Calculated properties

NH4Cd2F5 (space group No. 59), point defect V_{F} by the study of a defect in DD-RSH-CAM (with r²SCAN+rVV10's lattice and size correction) => defect's acceptor level by DD-RSH-CAM, above the valence-band top 8.08 eV